First-principles data

NaMn(CN)3 (R-3)
functional: r2SCAN
B/G: 2.34
speed of longitudinal sound waves: 4.95 km s⁻¹
transverse sound velocity: 2.58 km s⁻¹
mean acoustic wave velocity: 2.89 km s⁻¹
ΘD: 353 K
minimum phonon thermal conductivity: 0.95 W m-1 K-1

ScCo4Sn6 intermetallic (I-42m)
functional: r2SCAN
remark: metallic, and in good metals electrons carry most of the heat
B/G: 2.02
speed of longitudinal sound waves: 4.83 km s⁻¹
transverse sound velocity: 2.64 km s⁻¹
mean acoustic wave velocity: 2.94 km s⁻¹
ΘD: 332 K
minimum phonon thermal conductivity: 0.81 W m-1 K-1

nickel gallium germanide (Ni9GaGe2) (P4/mmm)
functional: r2SCAN
remark: metallic, and in good metals electrons carry most of the heat
B/G: 2.11
speed of longitudinal sound waves: 6.08 km s⁻¹
transverse sound velocity: 3.28 km s⁻¹
mean acoustic wave velocity: 3.66 km s⁻¹
ΘD: 489 K
minimum phonon thermal conductivity: 1.4 W m-1 K-1

manganese chromium tungsten oxide (Mn3Cr3W2O16) (P1)
functional: r2SCAN+U
B/G: 1.82
speed of longitudinal sound waves: 6.13 km s⁻¹
transverse sound velocity: 3.46 km s⁻¹
mean acoustic wave velocity: 3.84 km s⁻¹
ΘD: 512 K
minimum phonon thermal conductivity: 1.4 W m-1 K-1

yttrium iron oxide (Y3FeO6) (Cmc21)
functional: r2SCAN+U
B/G: 2.25
speed of longitudinal sound waves: 6.73 km s⁻¹
transverse sound velocity: 3.56 km s⁻¹
mean acoustic wave velocity: 3.97 km s⁻¹
ΘD: 499 K
minimum phonon thermal conductivity: 1.4 W m-1 K-1

C2H6OS (P21/c)
functional: r2SCAN+rVV10
B/G: 2.01
speed of longitudinal sound waves: 3.47 km s⁻¹
transverse sound velocity: 1.90 km s⁻¹
mean acoustic wave velocity: 2.12 km s⁻¹
ΘD: 298 K
minimum phonon thermal conductivity: 0.90 W m-1 K-1

Ca2Fe2Ge2N (C2/m)
functional: r2SCAN
remark: metallic, and in good metals electrons carry most of the heat
B/G: 1.58
speed of longitudinal sound waves: 5.46 km s⁻¹
transverse sound velocity: 3.20 km s⁻¹
mean acoustic wave velocity: 3.55 km s⁻¹
ΘD: 411 K
minimum phonon thermal conductivity: 1.0 W m-1 K-1

LaRhAl11 intermetallic (C2/m)
functional: r2SCAN
remark: metallic, and in good metals electrons carry most of the heat
B/G: 1.96
speed of longitudinal sound waves: 6.29 km s⁻¹
transverse sound velocity: 3.46 km s⁻¹
mean acoustic wave velocity: 3.86 km s⁻¹
ΘD: 446 K
minimum phonon thermal conductivity: 1.1 W m-1 K-1

calcium scandium selenide (CaSc2Se4) (Cmcm)
functional: r2SCAN
B/G: 1.86
speed of longitudinal sound waves: 5.01 km s⁻¹
transverse sound velocity: 2.80 km s⁻¹
mean acoustic wave velocity: 3.12 km s⁻¹
ΘD: 323 K
minimum phonon thermal conductivity: 0.71 W m-1 K-1

Cr3MnRh12 intermetallic (P4/mmm)
functional: r2SCAN
remark: metallic, and in good metals electrons carry most of the heat
B/G: 1.71
speed of longitudinal sound waves: 6.12 km s⁻¹
transverse sound velocity: 3.51 km s⁻¹
mean acoustic wave velocity: 3.90 km s⁻¹
ΘD: 486 K
minimum phonon thermal conductivity: 1.3 W m-1 K-1

bismuth magnesium oxide (Bi4MgO9) (P2/c)
functional: r2SCAN
B/G: 2.50
speed of longitudinal sound waves: 4.09 km s⁻¹
transverse sound velocity: 2.09 km s⁻¹
mean acoustic wave velocity: 2.34 km s⁻¹
ΘD: 288 K
minimum phonon thermal conductivity: 0.78 W m-1 K-1

Ta4Ru (I4/m)
functional: r2SCAN
remark: metallic, and in good metals electrons carry most of the heat
B/G: 2.80
speed of longitudinal sound waves: 4.60 km s⁻¹
transverse sound velocity: 2.26 km s⁻¹
mean acoustic wave velocity: 2.54 km s⁻¹
ΘD: 294 K
minimum phonon thermal conductivity: 0.77 W m-1 K-1

La4Mg5Ge6 (Cmc21)
functional: r2SCAN
remark: metallic, and in good metals electrons carry most of the heat
B/G: 1.33
speed of longitudinal sound waves: 4.96 km s⁻¹
transverse sound velocity: 3.04 km s⁻¹
mean acoustic wave velocity: 3.36 km s⁻¹
ΘD: 343 K
minimum phonon thermal conductivity: 0.73 W m-1 K-1

SrRhAuGa2 intermetallic (P4/nmm)
functional: r2SCAN
remark: metallic, and in good metals electrons carry most of the heat
B/G: 2.62
speed of longitudinal sound waves: 3.87 km s⁻¹
transverse sound velocity: 1.95 km s⁻¹
mean acoustic wave velocity: 2.18 km s⁻¹
ΘD: 239 K
minimum phonon thermal conductivity: 0.58 W m-1 K-1

HfZrFe2 (P4/mmm)
functional: r2SCAN
remark: metallic, and in good metals electrons carry most of the heat
B/G: 1.99
speed of longitudinal sound waves: 4.82 km s⁻¹
transverse sound velocity: 2.64 km s⁻¹
mean acoustic wave velocity: 2.95 km s⁻¹
ΘD: 350 K
minimum phonon thermal conductivity: 0.89 W m-1 K-1

manganese palladium rhodium sulfide (MnPdRhS4) (Imma)
functional: r2SCAN
remark: metallic, and in good metals electrons carry most of the heat
B/G: 4.03
speed of longitudinal sound waves: 5.07 km s⁻¹
transverse sound velocity: 2.19 km s⁻¹
mean acoustic wave velocity: 2.47 km s⁻¹
ΘD: 284 K
minimum phonon thermal conductivity: 0.78 W m-1 K-1